{"compound": "Zr5TaC2N4", "space_group": "P-6m2", "method": "DFT-r2SCAN", "unit cell volume [Å³]": 145.2, "number of atoms in the cell": 12, "volume per atom [Å³]": 12.10}
{"compound": "CdIn2S4", "space_group": "Fd-3m", "method": "DFT-HSE06", "unit cell volume (Z = 8) [Å³]": 1297}
{"compound": "ordered GeS0.5Te1.5", "space_group": "Cm, #8", "method": "r2SCAN+D3(BJ)", "unit cell volume [Å³]": 404.7, "number of atoms in the cell": 12}
{"compound": "KCaHgSb", "space_group": "P-43m, #215", "method": "DFT (LDA)", "cell volume V [Å³]": 446.3, "number of formula units Z": 4}